ZnInGaON₂ (Cc) was studied in r2SCAN, where its unit-cell volume equals 308.6 Å³, its number of formula units Z equals 4 and its volume per atom equals 12.86 Å³.
Pt₂NiAgAl₆ (P3m1) was studied in MACE-MPA-0 (machine-learned potential), where its unit-cell volume (10 atoms) equals 159.4 Å³.
Ca₂SbSeI₅ (C2/m) was studied in r²SCAN+rVV10, where its unit-cell volume equals 1377 Å³ and its number of formula units Z equals 4.
Within vdW-DF3-opt2, elpasolite caesium sodium bismuth chloride is found to have a unit-cell volume of 1252 Å³ and a number of atoms in the cell of 40.
Within MS2, CuPt-ordered Ga2PAs (R3m) is found to have a unit-cell volume (hexagonal axes) of 254.6 Å³ and a number of formula units Z of 3.
Within r²SCANh, Na₃VO₄ (trisodium orthovanadate) (Pmn2₁) is found to have a unit-cell volume (Z = 2) of 233.6 Å³ and a volume per atom of 14.60 Å³.
Within r2SCAN, AlBP2 (Pmc21) is found to have a unit-cell volume (Z = 2) of 126.4 Å³.
Within HSE06, PtAgCuAl (P42/mmc) is found to have a unit-cell volume of 116.4 Å³, a number of atoms in the cell of 8 and a volume per atom of 14.55 Å³.
Within r2SCAN, BaMgO₂ (P3₁21) is found to have a unit-cell volume of 203.6 Å³ and a number of atoms in the cell of 12.
ZrTi₂MoGe₈ (C222) was studied in PET-OMAD-S (machine-learned potential), where its unit-cell volume equals 380.3 Å³, its number of atoms in the cell equals 24 and its volume per atom equals 15.85 Å³.
Within PBEsol, FrKTiCl₆ (F4̄3m) is found to have a unit-cell volume (36 atoms) of 1024 Å³.
Li2CuSb (F-43m) was studied in HSEsol, where its unit-cell volume (16 atoms) equals 245.0 Å³.
La4NiPdN4 (Cmmm) was studied in PBEsol, where its unit-cell volume equals 339.8 Å³, its number of formula units Z equals 2 and its volume per atom equals 16.99 Å³.
Sr3BiMnF5 (P4/nmm) was studied in r2SCAN, where its unit-cell volume (Z = 2) equals 377.6 Å³.
WNi₂Cu (P4/mmm) was studied in PBEsol, where its unit-cell volume equals 47.65 Å³, its number of atoms in the cell equals 4 and its volume per atom equals 11.91 Å³.
BaCaC₄N₄S₄ (C2) was studied in PBEsol, where its unit-cell volume equals 531.9 Å³ and its number of formula units Z equals 2.